Ba2ZnGa (P21/m); DFT (r2SCAN); field gradient Vzz (Zn): -7.47 ×10²¹ V/m²; field gradient's asymmetry (Zn): 0.35; quadrupole coupling size (Zn): 22.0 MHz; highest NQR line (Zn): 6.46 MHz; field gradient Vzz (Ga): 5.49 ×10²¹ V/m²; field gradient's asymmetry (Ga): 0.84
Hf3BN2 (Immm); DFT (r2SCAN); elastic constant (C44): 169 GPa; elastic constant (C55): 190 GPa; elastic constant (C66): 179 GPa
intermetallic Sr₆In₂Ga (Fmmm, #69); DFT (r2SCAN); width of hyperbolic range: 0.00 eV; mean interband ε2 from 800 to 2500 nm: 28
SnGe2SiTe8 (P-4); DFT (r2SCAN); theoretical band gap: 0.79 eV
amorphous Al69Si18Sc13 oxide; DFT (r2SCAN) (remark: a learned potential made the glass); formation energy: -3.156 eV/atom
K2ZrTeO6 (Fm-3m); r2SCAN shifted to the HSE06 gap; refractive index at long wavelengths: 1.91; electronic permittivity: 3.65; refractive index at 589 nm: 1.94; Abbe number: 39; onset of direct absorption at 1 per μm: 5.39 eV; theoretical onset above band gap: 1.24 eV
cesium sodium tantalum telluride (Cs₂NaTaTe₄) (C2/c, #15); r2SCAN+rVV10; mean surface energy of the equilibrium shape: 0.19 J/m²; share of the equilibrium shape on its main form of face: 27 %; flatness of the equilibrium shape: 1.13; elongation of the equilibrium shape: 1.56; sphericity of the equilibrium shape: 0.88; formation energy of a 5 nm particle: -0.867 eV per atom
RhIn3 (Cmcm); DFT (r2SCAN); states at the Fermi level per eV per atom of its element (Rh 4d): 0.34; states at the Fermi level per eV per atom of its element (In 5s): 0.054; states at the Fermi level per eV per atom of its element (In 5p): 0.24